Simulation summary

Sc₂ZrGaN (#123) by MACE-MPA-0 (machine-learned potential) → unit-cell volume 84.76 Å³, number of formula units Z 1, volume per atom 16.95 Å³
Al₂Tl₂SSe₃ (#156) by MACE-MPA-0 (machine-learned potential) → unit-cell volume 191.2 Å³, number of formula units Z 1
TiFeRu₄Ge₂ (#141) by r2SCAN+rVV10 → unit-cell volume (32 atoms) 428.5 Å³
BaPtSe6 (P-1) by r2SCAN → unit-cell volume (8 atoms) 274.5 Å³, volume per atom 34.31 Å³
Ca₃CdNb₂O₉ (#164) by r2SCAN → unit-cell volume 207.4 Å³, number of formula units Z 1
Fe2SiO4 (Pnma) by MS2 → unit-cell volume 263.2 Å³, number of atoms in the cell 28
LiInO₂ (#227) by r2SCAN+rVV10 → unit-cell volume 697.6 Å³, number of atoms in the cell 64
La₂SbSe (#123) by r2SCAN+rVV10 → unit-cell volume 126.4 Å³, number of formula units Z 1
AuCdSn (#164) by r2SCAN → unit-cell volume (Z = 2) 152.5 Å³, volume per atom 25.41 Å³
YB₄ (#127) by RPBE → unit-cell volume (20 atoms) 206.8 Å³, volume per atom 10.34 Å³
B19 MoRh (Pmma) by optPBE-vdW → unit-cell volume 59.44 Å³, number of atoms in the cell 4
Cs₂HfBr₄ClI (#107) by PBEsol → unit-cell volume (Z = 2) 648.6 Å³
Ag3CuS2 (I41/amd) by PBEsol → unit-cell volume (Z = 8) 821.3 Å³
Sr₂Rh₁₂Sn₇ (#174) by r2SCAN → unit-cell volume 389.8 Å³, number of atoms in the cell 21
bct Sn (#139) by r2SCAN → unit-cell volume (2 atoms) 54.25 Å³
SrAg₃ (#194) by PBEsol → unit-cell volume 188.8 Å³, number of formula units Z 2
Sr2SbF (P4/mmm) by SevenNet-0 (machine-learned potential) → unit-cell volume 120.2 Å³, number of atoms in the cell 4, volume per atom 30.04 Å³
TiAl₂ (#225) by PBE → unit-cell volume 239.3 Å³, number of formula units Z 4
LiPd₂VO₄ (#129) by PBE+U → unit-cell volume 199.4 Å³, number of atoms in the cell 16
MnCo₄Sn₆ (#8) by r2SCAN → unit-cell volume (Z = 2) 400.8 Å³
Ta (#229) by LDA → unit-cell volume 34.67 Å³, number of atoms in the cell 2
8H-SiC by r2SCAN → unit-cell volume 165.2 Å³, number of atoms in the cell 16
In₈As₂PSb₅ (#8) by PBEsol → unit-cell volume (32 atoms) 1017 Å³
NaAgSc₂Se₄ (#166) by r2SCAN → unit-cell volume (hexagonal axes) 540.0 Å³, number of atoms in the cell 24, volume per atom 22.50 Å³